Computed values

Compound, Theory, Remark, Phonon contribution to the entropy at room temperature [k_B per atom], Zero-point vibrational energy (ZPVE) [meV atom⁻¹]
"Al–B–Si–Ba–O–N glass (18.5 at.% Al, 13.3 at.% B, 7.7 at.% Si, 3.4 at.% Ba, 37.6 at.% O and 19.4 at.% N)", r²SCAN+rVV10, a learned potential made the glass, 1.61, 105
amorphous Al43Mg23Si18B16 oxynitride with 47% N, r²SCAN+rVV10, a learned potential made the glass, 1.53, 99.1